First-principles data

ScMgGe (Pnma) by DFT (r2SCAN) => occupation n_3d per Sc atom 2.0, normalized first moment of the occupied Sc 3d projected density of states about E$_F$ -1.73 eV, occupation n_4s per Ge atom 1.6, normalized first moment of the occupied Ge 4s projected density of states about E$_F$ -9.08 eV, occupation n_4p per Ge atom 3.9, normalized first moment of the occupied Ge 4p projected density of states about E$_F$ -2.84 eV
monoclinic VPO$_4$·H$_2$O (C2/c, monoclinic) by r2SCAN+U => net spin moment 0.22 Bohr magnetons per atom
tetragonal Ba$_2$CoLiN (P4/mmm, tetragonal), at the lattice parameters of Ba$_2$CoAgN by PET-OMat-S (machine-learned potential) => isotropic shear modulus μ (Hill approximation) 18.02 GPa, E$_{VRH}$ 48.13 GPa, single-crystal elastic constant C11 85.01 GPa, single-crystal elastic constant C12 15.02 GPa, single-crystal elastic constant C13 16.16 GPa, single-crystal elastic constant C33 206.9 GPa
monoclinic Ag$_2$AuZn$_6$ (C2/c, monoclinic) by DFT (r2SCAN) => V/N 15.2 Å3/atom